{"compound": "KEuHfWO6", "space_group": "F-43m", "method": "DFT-HSE06", "remark": "another spin order may be lower", "magnetic moment [μB per formula unit]": 6.16}